First-principles data

Q: What does DFT-r2SCAN give for the neutral O vacancy (V_O) in β-magnesium molybdate (O-rich chemical potentials)?
A: The formation enthalpy is 4.69 eV.